Calculated properties

Within r²SCAN, Pt3Al2 (space group I4/mmm, no. 139) is found to have a Pt 5d orbital occupancy per atom of 9.1, a normalized first moment of the occupied Pt 5d projected density of states about EF of -3.86 eV, an Al 3p orbital occupancy per atom of 2.2 and a normalized first moment of the occupied Al 3p projected density of states about EF of -5.17 eV.

Sr3GaAs3 (space group Pnma, no. 62) was studied in r2SCAN+rVV10, where its Ga 4s orbital occupancy per atom equals 1.1, its centre of gravity of the occupied Ga 4s states with respect to the top of the valence band equals -7.07 eV, its Ga 4p orbital occupancy per atom equals 2.0, its As 4s orbital occupancy per atom equals 1.7, its centre of gravity of the occupied As 4s states with respect to the top of the valence band equals -9.75 eV and its As 4p orbital occupancy per atom equals 4.5.

Within r²SCAN, SrPt2CuGa (space group I-4m2) is found to have a Pt 5d orbital occupancy per atom of 9.2, a normalized first moment of the occupied Pt 5d projected density of states about EF of -3.31 eV, a Cu 3d orbital occupancy per atom of 9.8, a normalized first moment of the occupied Cu 3d projected density of states about EF of -2.47 eV, a Ga 4s orbital occupancy per atom of 1.4 and a normalized first moment of the occupied Ga 4s projected density of states about EF of -6.59 eV.

Within r²SCAN, TaNbCrMn (space group F-43m) is found to have a Ta 5d orbital occupancy per atom of 4.0, a normalized first moment of the occupied Ta 5d projected density of states about EF of -2.30 eV, a Nb 4d orbital occupancy per atom of 4.3, a normalized first moment of the occupied Nb 4d projected density of states about EF of -2.39 eV, a Cr 3d orbital occupancy per atom of 5.2 and a normalized first moment of the occupied Cr 3d projected density of states about EF of -1.50 eV.

SrAuZn2Sn (space group Imm2, no. 44) was studied in r²SCAN, where its Sn 5p orbital occupancy per atom equals 3.7 and its normalized first moment of the occupied Sn 5p projected density of states about EF equals -2.89 eV.

Within r²SCAN, YCu2Ga3 (space group C2/m) is found to have an Y 4d orbital occupancy per atom of 2.1, a normalized first moment of the occupied Y 4d projected density of states about EF of -2.42 eV, a Cu 3d orbital occupancy per atom of 9.7, a normalized first moment of the occupied Cu 3d projected density of states about EF of -3.62 eV, a Ga 4s orbital occupancy per atom of 1.1 and a normalized first moment of the occupied Ga 4s projected density of states about EF of -6.88 eV.

Within r2SCAN+U+rVV10, Tl2Cu(SeO3)2 (space group C2/m, no. 12) is found to have a Se 4p orbital occupancy per atom of 2.1, a centre of gravity of the occupied Se 4p states with respect to the top of the valence band of -5.34 eV, an O 2p orbital occupancy per atom of 4.9 and a centre of gravity of the occupied O 2p states with respect to the top of the valence band of -3.26 eV.

Within r²SCAN, SrCo6As4 (space group P-6m2) is found to have a Co 3d orbital occupancy per atom of 7.9, a normalized first moment of the occupied Co 3d projected density of states about EF of -2.00 eV, an As 4s orbital occupancy per atom of 1.6, a normalized first moment of the occupied As 4s projected density of states about EF of -12.11 eV, an As 4p orbital occupancy per atom of 3.9 and a normalized first moment of the occupied As 4p projected density of states about EF of -4.54 eV.